First-principles data

formula, space group, system, functional, result
KSr4(BO3)3, Ama2, -, DFT-r2SCAN, maximum Pockels coefficient r_max 1.35 pm/V; max. electro-optic FOM (n³r) 6.76 pm/V; maximum electro-optic figure of merit n³r/ε (ε along the field) 0.70 pm/V
intermetallic Zr7Co2Au2, Imm2, -, DFT-r2SCAN, interband contribution to ε_2 at 0.5 eV 107; interband contribution to ε_2 at 0.75 eV 57; interband contribution to ε_2 at 1 eV 42; interband contribution to ε_2 at 1.25 eV 37; interband contribution to ε_2 at 1.5 eV 29; interband contribution to ε_2 at 2 eV 19
AgSbSe3, C2/m, -, r²SCAN+rVV10, total DOS at the Fermi energy calculated with SOC 0.57 per eV per atom
ordered YIn0.5Al0.5, Amm2, -, DFT-r2SCAN, average Bader volume of Y 19.0 Å3; average Bader volume of In 38.5 Å3; average Bader volume of Al 31.2 Å3
MnP-type nickel monosilicide, Pnma, -, DFT-PBEsol, N(E) within ~0.2 eV of E_F 0.258 states/eV per atom
Fe2SnBr6Cl2, P-3, 119Sn Mössbauer parameters, r²SCAN+rVV10, Sn Mössbauer shift δ (w.r.t. CaSnO3 or SnO2) 4.01 mm/s; quadrupole splitting (QS) at the Sn site 0.05 mm/s; V_zz(Sn) -0.57 ×10²¹ V/m²; EFG asymmetry (Sn) 0.00
Mg6ZnMnO8 (magnesium zinc manganese oxide), P4/mmm, -, r²SCAN+U, Mg-projected ⟨ω_ph⟩ 330 cm^-1; Zn-projected ⟨ω_ph⟩ 189 cm^-1; Mn-projected ⟨ω_ph⟩ 229 cm^-1; O-projected ⟨ω_ph⟩ 422 cm^-1
intermetallic Sc3PdAl12, P4/mmm, -, DFT-r2SCAN, cell volume per atom 16.6 A^3/atom
FrZnGaF6 (francium zinc gallium fluoride), Imma, -, DFT-r2SCAN, electron effective mass along a 0.44 m_0; electron mass parallel to the b-axis 0.45 m_0; effective electron mass in the c direction 0.45 m_0
BaCa2Mg3, P4/mmm, -, DFT-r2SCAN, ΔH_f -0.06 eV atom⁻¹
K3Bi3UTe8 (potassium bismuth uranium telluride), R-3m, -, r²SCAN+rVV10, shortest U–Te bond length 3.09 angstrom; shortest Bi–Te bond length 3.14 angstrom; shortest K–Te bond length 3.50 angstrom
C18H16N4O, C2/c, -, r²SCAN+rVV10, electron DOS mass m_de 11 m_0; effective density of states in the conduction band at 300 K 9.7e+20 cm⁻³; energy distance from the lowest conduction band to the next 0.00 eV; hole effective mass m_h* 3.6 m_0; effective hole mass for density of states calculations 8.6 m_0; N_V (300 K) 6.4e+20 cm⁻³